Simulation summary

Task: estimate the r2SCAN meta-GGA result for KRb3BrCl3F4 (space group Amm2) (remark: doubtful).
Answer: reciprocal of the direction-averaged inverse hole effective mass 3.020 m0

Q: What does r2SCAN+D3(BJ) give for C6H6IP (space group P2_1/m)?
A: The reciprocal of the direction-averaged inverse hole effective mass is 2.985 m0.

Task: estimate the mTASK result for Na2ThAs2 (space group P-3m1) (remark: doubtful).
Answer: reciprocal of the direction-averaged inverse hole effective mass 1.177 m0

Task: estimate the r2SCAN+D3(BJ) result for FrCsAgInCl6 (space group F-43m) (remark: doubtful).
Answer: reciprocal of the direction-averaged inverse hole effective mass 0.708 m0

Q: What does rVV10 give for C4H5BrN2O (space group P-1) (at 1 GPa)?
A: The reciprocal of the direction-averaged inverse hole effective mass is 2.777 m0.

Task: estimate the GGA-PBEsol result for KCdSbBrF5 (space group P1) (remark: doubtful).
Answer: reciprocal of the direction-averaged inverse hole effective mass 3.994 m0

Task: estimate the r2SCAN+D3(BJ)-ATM result for NaLuP2O6 (space group R3).
Answer: reciprocal of the direction-averaged inverse hole effective mass 3.270 m0

Task: estimate the rVV10 result for C22H18N4O6S2 (space group P2_1/c) (+1.5% uniaxial deformation along [100]).
Answer: reciprocal of the direction-averaged inverse hole effective mass 3.805 m0, elastic strain energy 0.227 meV/atom and σ (uniaxial, tension positive) 0.462 GPa

Task: estimate the r2SCAN+D4 result for InGa3TeSe3 (space group Cm).
Answer: reciprocal of the direction-averaged inverse hole effective mass 0.305 m0

Q: What does r2SCAN meta-GGA give for CsHBr2 (space group I4/mcm) (+2.25% shear strain between [110] and [001]) (remark: doubtful)?
A: The reciprocal of the direction-averaged inverse hole effective mass is 1.300 m0.

Q: What does mBEEF give for ScCuS2 (space group R-3m)?
A: The reciprocal of the direction-averaged inverse hole effective mass is 0.562 m0.

Q: What does rev-vdW-DF2 give for BrI (space group Cmcm) (remark: doubtful: it relaxed to a cell whose proportions differ from the given one's by over 8%)?
A: The reciprocal of the direction-averaged inverse hole effective mass is 0.485 m0, the Hill shear modulus is 6.10 GPa, the polycrystalline Young's modulus (Hill) is 15.62 GPa and the polycrystalline Poisson's ratio ν (Hill average) is 0.280.

Q: What does GGA-PBEsol give for Ga5AlN6 (space group Cmmm) (remark: doubtful)?
A: The reciprocal of the direction-averaged inverse hole effective mass is 0.641 m0.

Q: What does GGA-PBEsol give for SrCa2O3 (space group Immm)?
A: The reciprocal of the direction-averaged inverse hole effective mass is 1.177 m0, the Hill shear modulus is 26.93 GPa, the polycrystalline Young's modulus (Hill) is 73.28 GPa, the polycrystalline Poisson's ratio ν (Hill average) is 0.360 and the longitudinal sound speed in the polycrystalline material is 5.662 km/s.

Q: What does AM05 give for Li4CuBr5 (space group R3m) ([11-20] axis strained by +2%, remaining dimensions unchanged)?
A: The reciprocal of the direction-averaged inverse hole effective mass is 1.363 m0.

Task: estimate the GLLB-SC result for Mg4ZnSSe4 (space group P1) (-3% uniaxial deformation along [001]).
Answer: reciprocal of the direction-averaged inverse hole effective mass 0.638 m0